First-principles data

[DFT (r2SCAN)] In6Pd6La [Immm, orthorhombic]: Pd–In nearest-neighbor distance = 2.77 Å, distance between nearest palladium atoms = 2.81 Å, distance between nearest indium atoms = 2.92 Å, La–In nearest-neighbor distance = 3.13 Å